- Ca3Cu4Zn2 (C2/m): DFT-r2SCAN CIE 1976 lightness 86, a* -1, CIELAB yellow-blue coordinate b* 6, C* (CIELAB color) 6
- Ag7Sc (Fm-3m, no. 225): DFT-r2SCAN CIE 1976 lightness 85, a* 0.00, CIELAB yellow-blue coordinate b* -6, C* (CIELAB color) 6
- MgGeP (P-3m1, no. 164): DFT-r2SCAN CIE 1976 lightness 60, a* -3, CIELAB yellow-blue coordinate b* -6, C* (CIELAB color) 6
- InCoSb (F-43m, no. 216): DFT-r2SCAN CIE 1976 lightness 79, a* -5, CIELAB yellow-blue coordinate b* 14, C* (CIELAB color) 15
- ordered AgSe0.5S0.5 (Cm, no. 8): DFT-r2SCAN CIE 1976 lightness 83, a* -5, CIELAB yellow-blue coordinate b* 8, C* (CIELAB color) 9
- Cu2ScY2 (P4/mbm, no. 127): DFT-r2SCAN CIE 1976 lightness 78, a* 2, CIELAB yellow-blue coordinate b* 23, C* (CIELAB color) 23
- Zn8Ni4Hf (I4/mmm, no. 139): DFT-r2SCAN CIE 1976 lightness 80, a* 0.00, CIELAB yellow-blue coordinate b* 3, C* (CIELAB color) 3
- Ni6Ge2Sb (P-62m, no. 189): DFT-r2SCAN CIE 1976 lightness 77, a* 1, CIELAB yellow-blue coordinate b* 14, C* (CIELAB color) 14
- Sr2Pt2Cu (Immm): DFT-r2SCAN CIE 1976 lightness 71, a* -1, CIELAB yellow-blue coordinate b* 3, C* (CIELAB color) 3
- Zn6PtCa12 (Im-3, no. 204): DFT-r2SCAN CIE 1976 lightness 84, a* 2, CIELAB yellow-blue coordinate b* 5, C* (CIELAB color) 6
- Zn6Cu2Pt (P-3m1, no. 164): DFT-r2SCAN CIE 1976 lightness 84, a* 3, CIELAB yellow-blue coordinate b* 0.00, C* (CIELAB color) 3
- Mn2VAl (P4/mmm): DFT-r2SCAN CIE 1976 lightness 76, a* 1, CIELAB yellow-blue coordinate b* -2, C* (CIELAB color) 2